crystal; symmetry; case; functional; remark; result
zinc blende CdTe; F-43m; pair made of cadmium-site silver and cadmium-site sodium (Ag(Cd)–Na(Cd)); HSE06; shallow levels aren't counted; "most positive stable charge state 0 e; most negative stable charge state -2 e"
diamond-cubic Ge; Fd-3m; interstitial hydrogen (H(i)); HSE06; shallow levels aren't counted; "most positive stable charge state 1 e; most negative stable charge state -1 e"
wurtzite GaN; P63mc; pair made of gallium-site aluminum and gallium-site manganese (Al(Ga)–Mn(Ga)); HSE06; shallow levels aren't counted; "most positive stable charge state 2 e; most negative stable charge state -1 e"
HfSiO4; I41/amd; La on Hf's site next to P on Si's site; HSE06; shallow levels aren't counted; most positive stable charge state 1 e
low quartz (SiO2); -; pair made of silicon-site aluminum and interstitial copper (Al(Si)–Cu(i)); HSE06; shallow levels aren't counted; most positive stable charge state 1 e
diamond cubic Si; -; pair made of aluminum at a substitutional site and interstitial carbon (Al(Si)–C(i)); HSE06; "Al_Si–C_i(+1) can rearrange into a lower defect; Al_Si–C_i can rearrange into a lower defect; shallow levels aren't counted"; most positive stable charge state 1 e
hexagonal La2O3; -; pair made of lanthanum-site silicon and lanthanum-site strontium (Si(La)–Sr(La)); HSE06; "the host may rearrange around Si_La–Sr_La(+2); shallow levels aren't counted"; most positive stable charge state 2 e
beta-Ga2O3; C2/m; pair made of gallium-site calcium and interstitial lithium (Ca(Ga)–Li(i)); HSE06; shallow levels aren't counted; "most positive stable charge state 1 e; most negative stable charge state 0 e"
4H-SiC; P63mc; pair made of interstitial hydrogen and interstitial hydrogen (H(i)–H(i)); HSE06; shallow levels aren't counted; "most positive stable charge state 2 e; most negative stable charge state -2 e"
Cu2O; Pn-3m; oxygen-site chlorine (Cl(O)); HSE06; shallow levels aren't counted; most positive stable charge state 1 e
monoclinic ZrO2; -; pair made of oxygen-site fluorine and oxygen-site nitrogen (F(O)–N(O)); HSE06; "F_O–N_O(+6) may not be converged; shallow levels aren't counted"; most positive stable charge state 6 e
zinc blende ZnSe; F-43m; pair made of interstitial hydrogen and interstitial hydrogen (H(i)–H(i)); HSE06; shallow levels aren't counted; "most positive stable charge state 2 e; most negative stable charge state 0 e"
rutile (TiO2); -; titanium-site gallium (Ga(Ti)); HSE06; "sensitive to the host's soft mode; shallow levels aren't counted"; "most positive stable charge state 1 e; most negative stable charge state -1 e"
rutile SnO2; -; pair made of tin-site niobium and an oxygen monovacancy (Nb(Sn)–V(O)); HSE06; shallow levels aren't counted; "most positive stable charge state 3 e; most negative stable charge state 1 e"
zinc blende ZnS; -; pair made of zinc-site sodium and a zinc monovacancy (Na(Zn)–V(Zn)); HSE06; "the host may rearrange around Na_Zn–v_Zn(0); Na_Zn–v_Zn can rearrange into a lower defect; shallow levels aren't counted"; most positive stable charge state 0 e
hexagonal BN; -; pair made of boron-site magnesium and boron-site magnesium (Mg(B)–Mg(B)); HSE06; "Mg_B–Mg_B(+2) can rearrange into a lower defect; the host may rearrange around Mg_B–Mg_B(+2); Mg_B–Mg_B can rearrange into a lower defect; shallow levels aren't counted"; most positive stable charge state 2 e
wurtzite ZnO; P63mc; pair made of zinc-site sodium and oxygen-site sulfur (Na(Zn)–S(O)); HSE06; "Na_Zn–S_O(+5) can rearrange into a lower defect; the host may rearrange around Na_Zn–S_O(+5); Na_Zn–S_O(+5) may not be converged; shallow levels aren't counted"; most positive stable charge state 5 e